At the r²SCAN level, ScCrRu2C in #123 shows a convex hull distance ΔE_hull of 26 meV per atom, an atomization energy per atom of 5.82 eV/atom, a density of states at the Fermi level of 0.19 per eV per atom, a Sommerfeld parameter γ from the bare DOS at E_F of 2.20 mJ/(mol K²) and a ρ of 7.74 g cm⁻³.